First-principles data

Task: estimate the r²SCAN+rVV10 result for Cu$_{3}$O$_{5}$Sr$_{2}$ (Cmmm).
Answer: volume of the conventional unit cell 259.6 Å³ and number of formula units Z 2

Q: What does SevenNet-l3i5 (machine-learned potential) give for PtAu2 (C2/m)?
A: The volume of the unit cell is 206.0 Å³ and the number of formula units Z is 4.

Task: estimate the PBEsol result for Ru2GeSi (Fm-3m).
Answer: volume of the unit cell 206.8 Å³, number of atoms in the cell 16 and volume per atom 12.92 Å³

Task: estimate the r²SCAN+U result for HfO$_{6}$V$_{2}$ (C2/m).
Answer: cell volume (18 atoms) 245.0 Å³

Q: What does r²SCAN+U give for AlMoO$_{3}$ (P6$_{3}$/mmc)?
A: The conventional cell volume is 105.1 Å³ and the number of atoms in the cell is 10.

Task: estimate the r2SCAN result for K$_{4}$LiO$_{6}$Re (C2/m).
Answer: volume of the conventional unit cell (24 atoms) 361.0 Å³ and volume per atom 15.04 Å³

Task: estimate the r2SCAN result for Sr3Ti4P2O6 (P4/mbm).
Answer: cell volume 426.9 Å³ and number of formula units Z 2

Q: What does SevenNet-0 (machine-learned potential) give for Ca$_{2}$O$_{5}$STi$_{2}$ (Amm2)?
A: The unit cell volume (20 atoms) is 288.7 Å³.

Q: What does r²SCAN+U give for BaO$_{12}$SrTh$_{2}$V$_{4}$ (Pm)?
A: The volume of the conventional unit cell (20 atoms) is 246.0 Å³.

Task: estimate the r2SCAN result for TlAg3Se2 (C2/m).
Answer: unit cell volume (Z = 4) 574.6 Å³

Q: What does PBE give for full-Heusler MnNi$_{2}$Sb?
A: The volume of the conventional unit cell is 222.9 Å³ and the number of atoms in the cell is 16.

Q: What does PBE0 give for Li2BaPbO4 (I-42m)?
A: The volume of the conventional unit cell (16 atoms) is 231.2 Å³.